Compound & Space group & Theory & Result \\
\hline
SrGaSn5 & C2/m & DFT (r2SCAN) & volume of the conventional unit cell 877.0 Å³; number of atoms in the cell 28 \\
V2C & I4/mcm & DFT (r2SCAN) & volume of the conventional unit cell 118.1 Å³; number of atoms in the cell 12; volume per atom 9.839 Å³ \\